At the a dielectric-dependent hybrid + SOC level, the interface of PbTi$_{0.75}$Zr$_{0.25}$O$_{3}$ with potassium niobate, (001) orientation, at the in-plane lattice constant of KNbO$_{3}$ (remark: this method failed a lab check: barrier for electrons) shows a CBM of KNbO3 relative to PbTi0.75Zr0.25O3 of -0.390 eV. According to a dielectric-dependent hybrid + SOC, YScO3/Ba0.5Sr0.5GeO3 on SrTiO3(001) (remark: this method failed a lab check: barrier for electrons) has a CBM of Ba$_{0.5}$Sr$_{0.5}$GeO$_{3}$ relative to YScO$_{3}$ of -5.192 eV. At the HSE06 + SOC level, the interface of Ge$_{0.875}$Si$_{0.125}$ with Ge$_{0.625}$Si$_{0.375}$, (001) orientation, at the in-plane lattice constant of Ge shows a CBM of Ge0.625Si0.375 relative to Ge0.875Si0.125 of -0.234 eV, a VBM of Ge0.875Si0.125 relative to Ge0.625Si0.375 of 0.142 eV, a calculated E$_{g}$(Ge0.875Si0.125) of 0.811 eV and a calculated E$_{g}$(Ge0.625Si0.375) of 0.719 eV. At the a dielectric-dependent hybrid + SOC level, the interface of potassium niobate with barium titanate, (001) orientation, at the in-plane lattice constant of K$_{0.5}$Na$_{0.5}$TaO$_{3}$ (remark: this method failed a lab check: barrier for electrons) shows a CBM of BaTiO$_{3}$ relative to KNbO$_{3}$ of 0.496 eV. According to a dielectric-dependent hybrid + SOC, the interface of potassium niobate with bismuth indate, (001) orientation, at the in-plane lattice constant of BiInO$_{3}$ (remark: this method failed a lab check: barrier for electrons) has a CBM of BiInO$_{3}$ relative to KNbO$_{3}$ of 0.952 eV. According to HSE06 + SOC, the interface of In$_{0.125}$Al$_{0.875}$As$_{0.25}$Sb$_{0.75}$ with Ga$_{0.9375}$In$_{0.0625}$Sb, (001) orientation, at the in-plane lattice constant of Al$_{0.8125}$Ga$_{0.1875}$Sb has a CBM of Ga0.9375In0.0625Sb relative to In0.125Al0.875As0.25Sb0.75 of -0.449 eV, a VBM of In0.125Al0.875As0.25Sb0.75 relative to Ga0.9375In0.0625Sb of -0.458 eV, a calculated E$_{g}$(In$_{0.125}$Al$_{0.875}$As$_{0.25}$Sb$_{0.75}$) of 1.35 eV and a calculated E$_{g}$(Ga0.9375In0.0625Sb) of 0.442 eV. According to HSE06 + SOC, ZnSe0.4375Te0.5625/Hg0.4375Zn0.5625Se on InP(001) has a CBM of Hg$_{0.4375}$Zn$_{0.5625}$Se relative to ZnSe$_{0.4375}$Te$_{0.5625}$ of -1.231 eV, a VBM of ZnSe$_{0.4375}$Te$_{0.5625}$ relative to Hg$_{0.4375}$Zn$_{0.5625}$Se of 0.324 eV, a calculated E$_{g}$(ZnSe$_{0.4375}$Te$_{0.5625}$) of 1.893 eV and a calculated E$_{g}$(Hg$_{0.4375}$Zn$_{0.5625}$Se) of 0.986 eV. At the HSE06 + SOC level, the interface of cadmium sulfide with Zn$_{0.0625}$Cd$_{0.375}$Mg$_{0.5625}$S$_{0.4375}$Se$_{0.5625}$, (001) orientation, at the in-plane lattice constant of CdS shows a CBM of Zn$_{0.0625}$Cd$_{0.375}$Mg$_{0.5625}$S$_{0.4375}$Se$_{0.5625}$ relative to CdS of 0.660 eV, a VBM of CdS relative to Zn$_{0.0625}$Cd$_{0.375}$Mg$_{0.5625}$S$_{0.4375}$Se$_{0.5625}$ of -0.00616 eV, a calculated E$_{g}$(CdS) of 2.11 eV and a calculated E$_{g}$(Zn$_{0.0625}$Cd$_{0.375}$Mg$_{0.5625}$S$_{0.4375}$Se$_{0.5625}$) of 2.76 eV.